Simulation summary

| Compound | Space group | Functional | Vibrational Helmholtz energy A_vib at 50 K [meV atom⁻¹] | Vibrational Helmholtz energy A_vib at 100 K [meV atom⁻¹] | Vibrational Helmholtz energy A_vib at 200 K [meV atom⁻¹] | Vibrational Helmholtz energy A_vib at 298 K [meV atom⁻¹] | Vibrational Helmholtz energy A_vib at 600 K [meV atom⁻¹] | Vibrational Helmholtz energy A_vib at 1000 K [meV atom⁻¹] |
|---|---|---|---|---|---|---|---|---|
| A15 Ta3Sb | - | DFT (r2SCAN) | 26 | 22 | 1 | -32 | -175 | -424 |
| CoBO3 | R-3c, no. 167 | r²SCAN+U | 112 | 112 | 109 | 102 | 51 | -65 |
| Ag3SnCl2F6 | C2/m | DFT (r2SCAN) | 36 | 30 | 8 | -23 | -163 | -406 |
| MgInCrO4 | P4_122, no. 91 | r²SCAN+U | 72 | 71 | 64 | 51 | -25 | -181 |
| FeAl2O4 | I41/amd | r²SCAN+U | 82 | 81 | 76 | 65 | -1 | -143 |
| TiSnO4 | I-4m2 | DFT (r2SCAN) | 71 | 70 | 62 | 47 | -33 | -194 |
| Ba9Ge4O | I4/m, no. 87 | DFT (r2SCAN) | 14 | 5 | -29 | -75 | -261 | -567 |
| C2H3O7PU | P2_1/c, no. 14 | r²SCAN+rVV10 | 143 | 142 | 134 | 120 | 54 | -80 |
| Zn2GeF8 | C2/m, no. 12 | DFT (r2SCAN) | 55 | 53 | 42 | 23 | -76 | -263 |
| MgTaNbO6 | P2_12_12, no. 18 | DFT (r2SCAN) | 73 | 72 | 64 | 50 | -28 | -187 |
| Ba2GaGeN | P2_1/m, no. 11 | r²SCAN+rVV10 | 30 | 24 | 1 | -33 | -179 | -433 |
| CdZn4Se5 | R3m | DFT (r2SCAN) | 26 | 21 | -2 | -36 | -183 | -438 |